DFT results

Ni3Si in Pm-3m by DFT-LDA => unit-cell volume 40.26 Å³, number of formula units Z 1, volume per atom 10.06 Å³
Sn3SiO8 in Immm by DFT (PBEsol) => unit-cell volume 265.9 Å³, number of formula units Z 2
Cu2Sn3SiN4 in P-421m by r2SCAN+rVV10 => unit-cell volume (80 atoms) 1443 Å³, volume per atom 18.04 Å³
CoFe7 in Fm-3m by EAM (force field) => unit-cell volume (Z = 4) 374.7 Å³
PtZrIrS5 in R-3m by r2SCAN+rVV10 => unit-cell volume (hexagonal axes) 897.6 Å³, number of formula units Z 6
SnZnSe2 in R-3m by DFT (r2SCAN) => unit-cell volume (hexagonal axes) 274.2 Å³, number of formula units Z 3, volume per atom 22.85 Å³
V8Re in I4/mmm by PET-OMat-S (machine-learned potential) => unit-cell volume (18 atoms) 244.2 Å³
MgNb3O6 in C2/m by DFT (r2SCAN) => unit-cell volume 466.0 Å³, number of formula units Z 4